Simulation summary

Formula, Space group, Theory, Result
Li3Au, Fm-3m, r2SCAN meta-GGA, cell volume V (Z = 4) 245.0 Å³; volume per atom 15.31 Å³
TiCuAu, Imm2, r2SCAN meta-GGA, cell volume V (6 atoms) 90.36 Å³; volume per atom 15.06 Å³
Cs2TlF5, Cmcm, r2SCAN meta-GGA, cell volume V (32 atoms) 772.8 Å³
CaLaAu2, Fm-3m, r2SCAN+rVV10, cell volume V 397.8 Å³; number of atoms in the cell 16; volume per atom 24.86 Å³
Cd3F2Br4, I4/mmm, DFT (PBEsol), cell volume V (18 atoms) 535.4 Å³; volume per atom 29.75 Å³
LuZnF5, C2/c, r2SCAN meta-GGA, cell volume V (28 atoms) 416.1 Å³
Sc2O2S (scandium oxysulphide), P63/mmc, PET-OMat-S+D3(BJ) (machine-learned potential), cell volume V (10 atoms) 134.0 Å³
MgIn2PbCl6, R3, r2SCAN meta-GGA, cell volume V (hexagonal axes) 871.2 Å³; number of atoms in the cell 30